Calculated properties

Formula; Symmetry; System; Theory; Remark; Result
Sc6CrS8; I4/mmm; -; r2SCAN meta-GGA; -; "mean Bader basin volume (Sc) 10.5 Å³; mean Bader basin volume (Cr) 11.0 Å³; mean Bader basin volume (S) 25.5 Å³"
Mo2TiSi3; Amm2; +1.5% uniaxial strain along [010]; r2SCAN meta-GGA; -; lowest optical phonon at the zone centre (negative if imaginary) 113.7 cm⁻¹
Y0.875Ca0.125TiO3; Pnma; random alloy; r²SCAN+U; -; mean sizes of spin moments in atomic spheres (Ti) 0.60 μB
alpha-spodumene (LiAlSi2O6); -; boron-for-silicon substitution (B_{Si}), optimal growth conditions for forming the defect; r²SCAN with HSE06 band edges; further charges may be stable; "formation energy with Fermi level at valence band top (charge +3) 1.18 eV; formation energy with Fermi level at valence band top (charge +2) 0.90 eV; formation energy with Fermi level at valence band top (charge +1) 1.53 eV; formation energy with Fermi level at valence band top (charge 0) 2.11 eV; formation energy with Fermi level at valence band top (charge -1) 3.88 eV"
La2NiAg2; C2/m; -; r2SCAN meta-GGA; -; resistivity times mean free path along worst axis 32.5 ×10⁻¹⁶ Ω m²
Ba4SSe3; Cmmm; -; HSE06 hybrid DFT; -; theoretical band gap 2.9 eV
P-4m2 Ga2AsP(112) [zincblende (110)] on P-4m2 InGaP2(100) [zincblende (110)], fit 4; -; -; r²SCAN+rVV10 with dielectric-dependent hybrid r²SCAN band edges; not checked against measurements; "valence offset (film less substrate) 0.16 eV; conduction offset (film less substrate) 0.11 eV"
Ba2Pd4AgSb3(001); P-4m2; half a layer of Ba termination above Sb; r2SCAN meta-GGA; -; work function 1.9 eV